* MgTe in R3m, valence-band holes: HSE06 + spin-orbit coupling thermoelectric power (TEP) at 900 K with doping of 1e+18 per cubic centimetre 685 μV/K, thermoelectric power (TEP) at 900 K with doping of 1e+19 per cubic centimetre 487 μV/K, thermoelectric power (TEP) at 900 K with doping of 1e+20 per cubic centimetre 291 μV/K, thermoelectric power (TEP) at 900 K with doping of 1e+21 per cubic centimetre 117 μV/K
* CsMgI3 in P63/mmc, holes: r²SCAN + spin-orbit coupling thermoelectric power (TEP) at 900 K with doping of 1e+18 per cubic centimetre 771 μV/K, thermoelectric power (TEP) at 900 K with doping of 1e+19 per cubic centimetre 572 μV/K, thermoelectric power (TEP) at 900 K with doping of 1e+20 per cubic centimetre 376 μV/K, thermoelectric power (TEP) at 900 K with doping of 1e+21 per cubic centimetre 190 μV/K
* Ba3AlP3 in Cmce, holes: r²SCAN + spin-orbit coupling (remark: The undoped crystal's own electrons and holes change the coefficient by 10 μV/K or more up to 10¹⁸ per cm³ at 900 K, and the second set's often at heavier doping and lower temperature too. Those values hang on the gap, and on giving electrons and holes the same relaxation time. r2SCAN usually makes a gap too narrow. HSE06 gives these bands a gap of 1.31 eV) thermoelectric power (TEP) at 900 K with doping of 1e+18 per cubic centimetre 286 μV/K, thermoelectric power (TEP) at 900 K with doping of 1e+19 per cubic centimetre 518 μV/K, thermoelectric power (TEP) at 900 K with doping of 1e+20 per cubic centimetre 331 μV/K, thermoelectric power (TEP) at 900 K with doping of 1e+21 per cubic centimetre 145 μV/K
* In2SeS2 in P-3m1, valence-band holes: r²SCAN + spin-orbit coupling (remark: The undoped crystal's own electrons and holes change the coefficient by 10 μV/K or more up to 10¹⁸ per cm³ at 600 K and up to 10²⁰ at 900 K, and the second set's often at heavier doping and lower temperature too. Those values, of which some even have their sign reversed, hang on the gap, and on giving electrons and holes the same relaxation time. r2SCAN usually makes a gap too narrow. HSE06 gives these bands a gap of 1.02 eV) thermoelectric power (TEP) at 900 K with doping of 1e+18 per cubic centimetre -207 μV/K, thermoelectric power (TEP) at 900 K with doping of 1e+19 per cubic centimetre 161 μV/K, thermoelectric power (TEP) at 900 K with doping of 1e+20 per cubic centimetre 411 μV/K, thermoelectric power (TEP) at 900 K with doping of 1e+21 per cubic centimetre 229 μV/K
* α-LiAlH4, n-type carriers: HSE06 + spin-orbit coupling thermoelectric power (TEP) at 900 K with doping of 1e+18 per cubic centimetre -711 μV/K, thermoelectric power (TEP) at 900 K with doping of 1e+19 per cubic centimetre -513 μV/K, thermoelectric power (TEP) at 900 K with doping of 1e+20 per cubic centimetre -320 μV/K, thermoelectric power (TEP) at 900 K with doping of 1e+21 per cubic centimetre -153 μV/K
* Li2C2O4 in P21/c, holes: HSE06 + spin-orbit coupling thermoelectric power (TEP) at 900 K with doping of 1e+18 per cubic centimetre 870 μV/K, thermoelectric power (TEP) at 900 K with doping of 1e+19 per cubic centimetre 671 μV/K, thermoelectric power (TEP) at 900 K with doping of 1e+20 per cubic centimetre 473 μV/K, thermoelectric power (TEP) at 900 K with doping of 1e+21 per cubic centimetre 273 μV/K
* YOF in Pnma, valence-band holes: r²SCAN + spin-orbit coupling thermoelectric power (TEP) at 900 K with doping of 1e+18 per cubic centimetre 865 μV/K, thermoelectric power (TEP) at 900 K with doping of 1e+19 per cubic centimetre 667 μV/K, thermoelectric power (TEP) at 900 K with doping of 1e+20 per cubic centimetre 469 μV/K, thermoelectric power (TEP) at 900 K with doping of 1e+21 per cubic centimetre 274 μV/K
* YGaO3 in C2/c, n-type carriers: HSE06 + spin-orbit coupling thermoelectric power (TEP) at 900 K with doping of 1e+18 per cubic centimetre -526 μV/K, thermoelectric power (TEP) at 900 K with doping of 1e+19 per cubic centimetre -330 μV/K, thermoelectric power (TEP) at 900 K with doping of 1e+20 per cubic centimetre -149 μV/K
* BaCaAg2P2 in P-3m1, valence-band holes: HSE06 + spin-orbit coupling thermoelectric power (TEP) at 900 K with doping of 1e+18 per cubic centimetre 221 μV/K, thermoelectric power (TEP) at 900 K with doping of 1e+19 per cubic centimetre 306 μV/K, thermoelectric power (TEP) at 900 K with doping of 1e+20 per cubic centimetre 155 μV/K
* P-phase Cu2MoS4, valence-band holes: HSE06 + spin-orbit coupling thermoelectric power (TEP) at 900 K with doping of 1e+18 per cubic centimetre 756 μV/K, thermoelectric power (TEP) at 900 K with doping of 1e+19 per cubic centimetre 558 μV/K, thermoelectric power (TEP) at 900 K with doping of 1e+20 per cubic centimetre 362 μV/K, thermoelectric power (TEP) at 900 K with doping of 1e+21 per cubic centimetre 177 μV/K
* Ag3CuS2 in I41/a, n-type carriers: r²SCAN + spin-orbit coupling thermoelectric power (TEP) at 900 K with doping of 1e+18 per cubic centimetre -645 μV/K, thermoelectric power (TEP) at 900 K with doping of 1e+19 per cubic centimetre -450 μV/K, thermoelectric power (TEP) at 900 K with doping of 1e+20 per cubic centimetre -258 μV/K, thermoelectric power (TEP) at 900 K with doping of 1e+21 per cubic centimetre -91 μV/K
* Hf7TiO16 in P-1, n-type carriers: HSE06 (remark: The electrons are so heavy that they may hop rather than move in bands, which the calculation assumes) thermoelectric power (TEP) at 900 K with doping of 1e+18 per cubic centimetre -813 μV/K, thermoelectric power (TEP) at 900 K with doping of 1e+19 per cubic centimetre -615 μV/K, thermoelectric power (TEP) at 900 K with doping of 1e+20 per cubic centimetre -416 μV/K, thermoelectric power (TEP) at 900 K with doping of 1e+21 per cubic centimetre -215 μV/K
* LiNbO2 in R3m, valence-band holes: r²SCAN + spin-orbit coupling thermoelectric power (TEP) at 900 K with doping of 1e+18 per cubic centimetre 610 μV/K, thermoelectric power (TEP) at 900 K with doping of 1e+19 per cubic centimetre 412 μV/K, thermoelectric power (TEP) at 900 K with doping of 1e+20 per cubic centimetre 224 μV/K, thermoelectric power (TEP) at 900 K with doping of 1e+21 per cubic centimetre 99 μV/K
* TeSe2 in P-3m1, n-type carriers: HSE06 + spin-orbit coupling thermoelectric power (TEP) at 900 K with doping of 1e+18 per cubic centimetre -10 μV/K, thermoelectric power (TEP) at 900 K with doping of 1e+19 per cubic centimetre -80 μV/K, thermoelectric power (TEP) at 900 K with doping of 1e+20 per cubic centimetre -127 μV/K
* ErAlGe in Cmcm, valence-band holes: r²SCAN + spin-orbit coupling (remark: The undoped crystal's own electrons and holes change the coefficient by 10 μV/K or more up to 10²¹ per cm³ at 300 K, up to 10²¹ at 600 K and up to 10²¹ at 900 K, and the second set's often at heavier doping and lower temperature too. Those values hang on the overlap, and on giving electrons and holes the same relaxation time. r2SCAN can close a real gap) thermoelectric power (TEP) at 900 K with doping of 1e+18 per cubic centimetre 14 μV/K, thermoelectric power (TEP) at 900 K with doping of 1e+19 per cubic centimetre 14 μV/K, thermoelectric power (TEP) at 900 K with doping of 1e+20 per cubic centimetre 14 μV/K, thermoelectric power (TEP) at 900 K with doping of 1e+21 per cubic centimetre 13 μV/K
* Ga2S3 in I41md, n-type carriers: r²SCAN + spin-orbit coupling thermoelectric power (TEP) at 900 K with doping of 1e+18 per cubic centimetre -699 μV/K, thermoelectric power (TEP) at 900 K with doping of 1e+19 per cubic centimetre -501 μV/K, thermoelectric power (TEP) at 900 K with doping of 1e+20 per cubic centimetre -306 μV/K, thermoelectric power (TEP) at 900 K with doping of 1e+21 per cubic centimetre -131 μV/K